DFT results

crystal	space group	theory	remark	result
iron nitride Fe3N2	I4/mmm	DFT (r2SCAN)	not the ground state; doubtful: the cells may be in different spin or electronic states, so their differences needn't come from the stated change	cell volume V (10 atoms) 98.34 Å³
beryllium copper bromide BeCu2Br4	I-42m	DFT (PBEsol)	-	cell volume V (14 atoms) 320.6 Å³
KSrCO3F	P-6m2	DFT (r2SCAN)	-	cell volume V 112.3 Å³; number of formula units Z 1
yttrium manganese phosphide YMn2P2	I4/mmm	MACE-MPA-0 (machine-learned potential)	-	cell volume V (Z = 2) 143.2 Å³
NpCuAsO	P4/nmm	DFT (PBEsol)	-	cell volume V (8 atoms) 119.2 Å³
cesium barium lead fluoride Cs2BaPbF6	P2_1/c	r²SCAN+rVV10	-	cell volume V (Z = 2) 458.8 Å³
KLiS	P63/mmc	DFT (r2SCAN)	-	cell volume V (Z = 2) 136.4 Å³; volume per atom 22.74 Å³
intermetallic FeNiRh2	P4/mmm	DFT (r2SCAN)	-	cell volume V (Z = 1) 51.12 Å³
ZnCdGaIn3O8	R3m	MACE-MPA-0 (machine-learned potential)	-	cell volume V (hexagonal axes) 555.5 Å³; number of formula units Z 3
intermetallic HoMg2	P6_3/mmc	DFT (r2SCAN)	-	cell volume V (Z = 4) 306.5 Å³; volume per atom 25.54 Å³
niobium hafnium nitride Nb2HfN3	C2/m	DFT (r2SCAN)	-	cell volume V 265.7 Å³; number of formula units Z 4
CsCl-type YIr	-	HSEsol	-	cell volume V (Z = 1) 38.60 Å³
intermetallic LiAgPtSn	F-43m	DFT (PBEsol)	-	cell volume V 261.3 Å³; number of atoms in the cell 16
C15 SrAl2	-	DFT (PBE)	-	cell volume V (24 atoms) 568.6 Å³
intermetallic Fe7Co8Sn	I4/mmm	DFT (r2SCAN)	-	cell volume V (32 atoms) 381.1 Å³
intermetallic TaRu7	P-6m2	DFT (PBEsol)	-	cell volume V (Z = 1) 110.8 Å³; volume per atom 13.86 Å³